1. Co2LaAsN (Cmcm, orthorhombic): optPBE-vdW (remark: other calculations of this phase find no net moment) total magnetic moment 1.40 μB/formula unit
2. YTl2Cs6Te4F23 (P2/m, monoclinic): r2SCAN+rVV10 net magnetic moment 0.00 μB per formula unit
3. Ni(NH3)2C2O4 (C2/c, monoclinic): r2SCAN+rVV10 net moment per formula unit 0.00 μB
4. CrMn2O6 (P42/mnm, tetragonal): PBE total magnetic moment 1.99 μB/formula unit
5. Ga3Co2Ca (Cmcm, orthorhombic): r2SCAN total magnetic moment 0.00 μB per formula unit
6. CdLu2Tl2Te5 (P3m1, trigonal): HSE06 total spin moment per formula unit 0.00 μB
7. Au2Mn (I4/mmm, tetragonal): SCAN+rVV10 magnetic moment 4.15 μB/formula unit
8. Rb2AgAs (Cmcm): r2SCAN magnetic moment per formula unit 0.00 μB